Computed values

Zr$_2$Ti$_2$SiGe$_3$Te$_4$ in Fmm2 by PBEsol => unit cell volume (48 atoms) 952.5 Å³
AlB2-type ZrB2 in P6/mmm by r2SCANh => volume of the conventional unit cell 30.72 Å³, number of formula units Z 1, volume per atom 10.24 Å³
ScGe2SbTe5 in P3m1 by LDA => unit cell volume (Z = 1) 244.9 Å³
CsInBr$_4$ in I$\bar{4}$ by r²SCAN => unit cell volume 465.1 Å³, number of formula units Z 2, volume per atom 38.76 Å³
Ba2ZnAlSi2 in Pmm2 by r²SCAN => unit cell volume 163.9 Å³, number of atoms in the cell 6
TiNbN$_2$ in P$\bar{6}$m2 by MACE-MPA-0 (machine-learned potential) => unit-cell volume (4 atoms) 41.51 Å³
K$_3$NaMoWO$_8$ in P3m1 by PBEsol => unit cell volume 239.0 Å³, number of atoms in the cell 14, volume per atom 17.07 Å³
YTaO$_4$ in C2/c by PET-OMAD-S (machine-learned potential) => unit cell volume (Z = 8) 1044 Å³